Simulation summary

## LuScO3 (P3m1, trigonal)
GGA-PBEsol results
unit cell volume (Z = 1): 57.73 Å³

## HgMoTa2 (Fm-3m, cubic)
GGA-PBE results
unit cell volume: 289.0 Å³
number of formula units Z: 4

## CuRuCsAs2 (I-4m2, tetragonal)
r2SCAN meta-GGA results
unit cell volume (Z = 2): 241.0 Å³

## AlN (Fm-3m)
GGA-PBEsol results
unit cell volume (8 atoms): 66.18 Å³
volume per atom: 8.272 Å³

## TaRbF3 (Pm-3m, cubic)
r2SCAN+SOC results
unit cell volume: 80.50 Å³
number of formula units Z: 1

## MgBaGe (P2_13, cubic)
HSE06 hybrid DFT results
unit cell volume: 385.3 Å³
number of atoms in the cell: 12
volume per atom: 32.11 Å³

## Al3Zn2CuY3 (P-62m, hexagonal)
r2SCAN meta-GGA results
unit cell volume: 177.3 Å³
number of atoms in the cell: 9

## PtBiSe (P2_13, cubic)
GGA-PBEsol results
unit cell volume: 267.7 Å³
number of formula units Z: 4
volume per atom: 22.31 Å³

## CeNiAs (P63/mmc)
GGA-PBEsol results
unit cell volume (Z = 2): 111.2 Å³

## SrCaBr2 (R-3m)
vdW-DF2 results
unit cell volume (hexagonal axes, 12 atoms): 513.5 Å³

## VRu2Si (Fm-3m, cubic)
GGA-PBE results
unit cell volume (16 atoms): 208.8 Å³

## FePd15Bi4 (P4/mmm)
r2SCAN meta-GGA results
unit cell volume: 333.4 Å³
number of atoms in the cell: 20